Computed values

1. Ag4AsI in I4/mmm: GGA-PBE unit cell volume 286.5 Å³, number of atoms in the cell 12
2. Pb2SCl2 in P-3m1: r2SCAN+rVV10 unit cell volume 142.8 Å³, number of formula units Z 1
3. V3Re in Fm-3m: r²SCAN unit cell volume (Z = 4) 215.1 Å³
4. Fe3O5 in Cmcm: r2SCAN+U unit cell volume 362.2 Å³, number of formula units Z 4, volume per atom 11.32 Å³
5. Ra3CdO4 in R-3c: r²SCAN unit cell volume (hexagonal axes) 1019 Å³, number of atoms in the cell 48
6. BaCaSi in Pnma: HSE06 unit cell volume 397.4 Å³, number of formula units Z 4
7. Mn3CoP2 in Pmc2_1: r²SCAN unit cell volume 141.5 Å³, number of atoms in the cell 12
8. Al4PNSb2 in P-4m2: GGA-PBEsol unit cell volume (8 atoms) 165.7 Å³
9. Ru3Si in Fm-3m: GGA-PBEsol unit cell volume (Z = 4) 211.7 Å³
10. Sc12MgAl3 in P4/mmm: r²SCAN unit cell volume (16 atoms) 360.0 Å³, volume per atom 22.50 Å³
11. LiAg2PO4 in I-4: r²SCAN unit cell volume 195.8 Å³, number of formula units Z 2, volume per atom 12.24 Å³
12. ScIrV2O8 in Pnnm: r2SCAN+U unit cell volume 299.8 Å³, number of atoms in the cell 24